1. Co6 Nb1 W1 (P6̄m2): PBEsol elastic stiffness c33 549.4 GPa, elastic stiffness c44 129.8 GPa, Hill-averaged Poisson ratio 0.284, longitudinal sound speed in the polycrystalline material 6.473 km/s, polycrystalline transverse sound velocity 3.557 km/s, Debye temperature from elastic wave velocities 525.8 K
2. As1 Mn2 Na1 Te1 (I4mm): r2SCAN+rVV10 maximum local magnetic moment 3.96 μB, saturation magnetization 0.00 T, energy change from FM to the most stable non-FM ordering -433.5 meV per magnetic atom
3. P1 V1 Zr1 (Pnma): r2SCAN elastic bulk modulus 186 GPa, G 115 GPa, Young modulus 286 GPa
4. Be1 K4 Sb2 (R3̄m): r2SCAN+rVV10 E_f -0.48 eV atom⁻¹
5. Cs2Ag2F9 (I4/m): r2SCAN volumetric mass density 3.86 g/cm³, atomisation energy per atom 2.89 eV atom⁻¹
6. B3 Be2 O24 P7 (C222): r2SCAN+rVV10 E_f -2.49 eV atom⁻¹
7. CaBiO2I (Cmcm): r2SCANh calculated lowest direct bandgap 4.26 eV, volumetric mass density 6.27 g/cm³, energy relative to the most stable decomposition products -92 meV atom⁻¹
8. AlVO₄ (aluminum vanadate) (Pc): r2SCAN+rVV10 volumetric mass density 4.12 g/cm³, energy relative to the most stable decomposition products 65 meV atom⁻¹, atomisation energy per atom 6.17 eV atom⁻¹